Calculated properties

tetragonal Ag2CdSiSe4 (No. 121), +1% uniaxial strain along [001] | r2SCAN | lowest optical phonon at the zone centre (negative if imaginary) 28.13 cm⁻¹
ZnNbPt2 (P4/mmm), on the lattice of MgNbPt2 | PET-OMAD-S (machine-learned potential) | lowest optical phonon at the zone centre (negative if imaginary) 78.04 cm⁻¹
tetragonal MgRh2NiC (No. 123), -0.8% biaxial strain in the (110) plane | PBEsol | lowest optical phonon at the zone centre (negative if imaginary) 106.6 cm⁻¹
orthorhombic BaCaSnBi (No. 47) | PBEsol | lowest optical phonon at the zone centre (negative if imaginary) 49.59 cm⁻¹